Computed values

According to r²SCAN, Ti2ZnIn (No. 139) has a cell volume (8 atoms) of 138.6 Å³.

According to r²SCAN, CaOs2Si2 (No. 139) has a unit cell volume of 169.6 Å³, a number of formula units Z of 2 and a volume per atom of 16.96 Å³.

According to PBEsol, In2Ga3BAs6 (Pm) has a cell volume of 273.0 Å³ and a number of atoms in the cell of 12.

At the PBEsol level, gray antimony (Sb) shows a cell volume (hexagonal axes) of 178.8 Å³ and a number of atoms in the cell of 6.

According to PBEsol+D3, CdZn3O4 (Cm) has a volume of the unit cell of 202.9 Å³, a number of formula units Z of 2 and a volume per atom of 12.68 Å³.

According to r²SCAN, NbZr2TiN2 (No. 38) has a conventional cell volume of 174.0 Å³, a number of formula units Z of 2 and a volume per atom of 14.50 Å³.

At the r2SCAN+rVV10 level, Sr3Ti2SnO9 (No. 164) shows a volume of the unit cell of 184.6 Å³ and a number of atoms in the cell of 15.

According to r²SCAN, Mg2SeTe (P4/mmm) has a volume of the unit cell of 94.13 Å³ and a number of formula units Z of 1.